Simulation summary

* tetragonal Ta2Fe4GaAl (P4/mmm): r2SCAN unit cell volume (8 atoms) 100.6 Å³
* HfFeNiSi2 (I-4m2): r2SCAN-L unit cell volume (10 atoms) 133.2 Å³
* Ta4CoW5 (P4/mmm): r2SCAN unit cell volume 161.8 Å³, number of atoms in the cell 10, volume per atom 16.18 Å³
* Sr3SeO6 (R-3): r2SCAN unit cell volume (hexagonal axes, 30 atoms) 415.2 Å³
* ilmenite SnTiO3: r2SCAN unit cell volume (hexagonal axes, 30 atoms) 477.4 Å³
* cristobalite-type AlPO4 (I-4): PBE+D3 unit cell volume 176.6 Å³, number of atoms in the cell 12
* orthorhombic CuIrO2 (Pmmm): r2SCAN unit cell volume 45.84 Å³, number of atoms in the cell 4, volume per atom 11.46 Å³
* rhombohedral In3SbS4 (R-3m): r2SCAN+rVV10 unit cell volume (hexagonal axes) 573.4 Å³, number of formula units Z 3
* tetragonal Cd2SeTe (P-4m2): LDA unit cell volume (4 atoms) 120.6 Å³
* monoclinic Ba3Sr3P3ICl2 (Cm): r2SCAN unit cell volume 830.9 Å³, number of formula units Z 2
* tetragonal Pb2AlNbO6 (P4/mmm): PBEsol unit cell volume (Z = 1) 121.3 Å³
* zinc-blende SiGe (F-43m): PBE unit cell volume (8 atoms) 176.8 Å³
* trigonal Ti2S3Te (P3m1): rVV10 unit cell volume 129.7 Å³, number of formula units Z 1
* triclinic ThSe2Cl2 (P-1): r2SCAN+rVV10 unit cell volume 302.3 Å³, number of atoms in the cell 10
* La4In3 (R-3): r2SCAN unit cell volume (hexagonal axes) 1320 Å³, number of formula units Z 6
* ScCu5 (F-43m): r2SCAN unit cell volume 316.4 Å³, number of atoms in the cell 24
* tetragonal Pd4Cu3Hg8 (I4/mmm): r2SCAN unit cell volume (Z = 2) 520.5 Å³
* rhombohedral Mg3CdGe8 (R-3m): LDA unit cell volume (hexagonal axes) 746.3 Å³, number of formula units Z 3, volume per atom 20.73 Å³
* monoclinic Ba5Au2N2 (C2/m): r2SCAN+rVV10 unit cell volume 603.9 Å³, number of formula units Z 2
* MnFePd2Pt (I41/amd): r2SCAN unit cell volume 577.2 Å³, number of atoms in the cell 40, volume per atom 14.43 Å³
* orthorhombic Na2S3 (Cmc2_1): PET-MAD-S 1.6 (machine-learned potential) unit cell volume 426.0 Å³, number of atoms in the cell 20
* cubic LaGa (Pm-3m): HSE06 unit cell volume 53.83 Å³, number of atoms in the cell 2
* monoclinic PbFeF7 (P2_1): r2SCAN+U unit cell volume 234.4 Å³, number of formula units Z 2
* W2C (P-31m): r2SCAN unit cell volume (9 atoms) 112.7 Å³